DFT results

| compound | symmetry | functional | remark | result |
|---|---|---|---|---|
| MnCo₃ | Fm3̄m | DFT-r2SCAN | - | net magnetic moment 9.10 μB per formula unit |
| defect chalcopyrite HgGa2Te4 | I-4 | HSE06+D3 | - | total magnetic moment per formula unit 0.00 μB |
| Ac₃RhO₇ | Cmcm | DFT-r2SCAN | the magnetic order is undecided | magnetic moment per formula unit 2.00 μB |
| V4SiSe8 | F-43m | DFT-r2SCAN | other calculations of this phase find no net moment | magnetic moment 4.00 μB/formula unit |
| TiTaCu₂ | P4/mmm | DFT-PBEsol | - | magnetic moment 0.37 μB/formula unit |
| Fe₂PtNi | Pmmm | DFT-r2SCAN | - | net moment 6.97 μB per formula unit |
| Sr₂TeF₂ | I4/mmm | DFT-r2SCAN | - | magnetic moment 0.00 μB per formula unit |
| TiV2Ga | Cmcm | DFT-r2SCAN | - | magnetic moment 0.00 μB per formula unit |
| Zn₂PdRe₂TeO₁₄ | P3̄1c | r2SCAN+rVV10 | - | total spin moment 0.00 μB per formula unit |
| Cs₄Ag₄Te₃Cl₂ | P3m1 | DFT-r2SCAN | - | total spin moment 0.00 μB per formula unit |
| Te₂SO₃ | P1 | r2SCAN+rVV10 | - | net magnetic moment 0.00 μB per formula unit |
| Ba₄GaAl₃ | Pmm2 | DFT-r2SCAN | - | total spin moment 2.33 μB per formula unit |
| Na₅MnZr₂F₁₅ | Cmcm | r2SCAN+U | - | magnetic moment 0.00 μB per formula unit |
| IrF₄ (iridium tetrafluoride) | Fdd2 | optPBE-vdW | - | total spin moment 1.0 μB/formula unit |
| Cs2Mn3CrF12 | R-3m | r2SCAN+U | - | net magnetic moment per formula unit 17.00 μB |
| Li₂CaS₂ | P3̄m1 | r2SCAN+rVV10 | - | total spin moment per formula unit 0.00 μB |
| Zn₂O(CN₂) | P4̄m2 | DFT-r2SCAN | - | magnetic moment 0.00 μB per formula unit |
| Mn₆SiGeC₂ | I4̄2m | BEEF-vdW | doubtful; another spin order may be lower | total spin moment per formula unit 1.81 μB |
| Ca₂Co₂O₅ | Pbam | DFT-PBEsol | another spin order may be lower | magnetic moment per formula unit 4.51 μB |
| Mo₃B | P422 | DFT-r2SCAN | - | net magnetic moment per formula unit 0.00 μB |
| FeSeSN3Cl2 | P-1 | LAK | another spin order may be lower | total spin moment 3.00 μB/formula unit |
| Ni₄GeB | P2₁/m | DFT-r2SCAN | - | magnetic moment 0.00 μB per formula unit |
| Na₃Mn₂CrO₆ | C2/m | r2SCAN+U+rVV10 | - | net moment 0.00 μB/formula unit |
| Ca₃Ti₂O₇ | I4/mmm | DFT-r2SCAN | - | total magnetic moment per formula unit 0.00 μB |
| Co₃Ni₄Fe | P2/m | WC | another spin order may be lower | magnetic moment 10.00 μB per formula unit |
| YZr₂Se | P4/nmm | DFT-r2SCAN | - | magnetic moment 0.00 μB per formula unit |
| LaRhGe | I4₁md | DFT-r2SCAN | - | net magnetic moment per formula unit 0.00 μB |
| orthorhombic chromium arsenide | - | DFT-r2SCAN | in its own antiferromagnetic order | net moment 0.00 μB per formula unit |
| Sr₆ZnOs₂O₁₂ | C2/m | DFT-r2SCAN | - | net moment 0.00 μB/formula unit |
| rutile VO2 | P42/mnm | revPBE | - | magnetic moment per formula unit 1.00 μB |
| ZrIn₃₁Sb₃₂ | P4̄3m | r2SCAN+rVV10 | the magnetic order is undecided | net moment per formula unit 0.00 μB |
| Co₂Ni₅Ga₄Sb₄ | R3m | r2SCAN+rVV10 | - | total spin moment 0.00 μB/formula unit |